First-principles data

| Crystal | Space group | System | Theory | Remark | Result |
|---|---|---|---|---|---|
| BaPbZr$_{2}$O$_{6}$ | Imm2, no. 44 | - | r²SCAN | - | magnetic moment 0.00 μB/atom |
| CdGaSbTe | R3m, no. 160 | - | r2SCAN+rVV10 and r2SCAN | - | strongest infrared line 211 cm-1; strongest infrared line's intensity 202 km/mol; total infrared intensity 524 km/mol; highest polar longitudinal frequency 219 cm-1 |
| Y$_{2}$RhGa$_{6}$ | P$\bar{3}$m1, no. 164 | - | r²SCAN | - | quadrupole coupling size (Ga) 18.6 MHz; highest NQR line (Ga) 10.1 MHz |
| P63/mmc AlTi4N3(0001) on C2/c MgGeO3(110) | - | - | r2SCAN+rVV10 | this method failed a lab check: work of separation | work of separation 3.14 J/m² |
| ordered Sn$_{0.0625}$Ge$_{0.875}$Si$_{0.0625}$ | R3m, no. 160 | - | LDA | - | theoretical gap between filled and empty levels 0.000 eV |
| SrCu$_{3}$Si$_{4}$O$_{12}$ | Im$\bar{3}$, no. 204 | - | GGA-PBEsol | doubtful | electron effective mass 6.53 m_e |
| MgAlSb | Cmcm, no. 63 | - | r2SCAN+rVV10 | - | volume 27.6 Å³/atom |
| HfCo3Al2 | P-3m1 | - | r²SCAN | - | volume 13.0 Å³/atom |
| Cu2SiSe3 | Cc | - | HSE06 with independent particles, at long wavelengths | - | long-wave birefringence by independent particles on HSE06's bands 0.072; long-wave refractive index by independent particles on HSE06's bands 2.78 |
| AgHg2InTe4 | I-42m | - | MS0 | - | volume 33.8 Å³/atom |
| Y$_{2}$ScIr$_{4}$Ga$_{3}$ | P$\bar{4}$m2, no. 115 | - | r²SCAN | - | plasma frequency 3.55 eV; rms Fermi velocity 4.04 ×10⁵ m/s; resistivity times mean free path 16.6 ×10⁻¹⁶ Ω m²; lowest plasma frequency 3.15 eV; highest plasma frequency 3.73 eV; resistivity times mean free path along best axis 15.2 ×10⁻¹⁶ Ω m² |
| Fr$_{2}$LiCoF$_{6}$ | C2/m, no. 12 | - | r2SCAN+U | - | volume 17.3 Å³/atom |
| herbertsmithite (Cu$_{3}$Zn(OH)$_{6}$Cl$_{2}$) | - | - | r2SCAN+U | - | quadrupole coupling size (Cl) 5.33 MHz; highest NQR line (Cl) 2.67 MHz |
| ScMgAu$_{2}$Al$_{2}$ | P$\bar{3}$m1, no. 164 | - | r²SCAN | - | interband ε2 (3 eV) 14; interband ε2 (5 eV) 7.0 |
| Lu2CuPo2O6(SO4)2 | P-1 | - | r2SCAN+U | - | electrons per atom (filled shells, Lu 5d) 1.2; band centre from the valence band top (filled shells, Lu 5d) -3.72 eV; electrons per atom (filled shells, Lu 4f) 14; band centre from the valence band top (filled shells, Lu 4f) -2.13 eV; electrons per atom (filled shells, Cu 3d) 9.2; band centre from the valence band top (filled shells, Cu 3d) -3.15 eV |
| Be | R-3m | spin-orbit: if heavy | isotropic Eliashberg theory in r2SCAN | - | superconducting temperature by isotropic Eliashberg theory in r2SCAN, with any correction for spin-orbit coupling 0.0 K |